According to r2SCAN, Li6CuB4O10 (P-1) has an electron band mass of 29.00 m_e.
At the HSE06 level, Rb2NbSeI2Br3 (Fmm2) (remark: doubtful) shows an electron band mass of 1.34 m_e.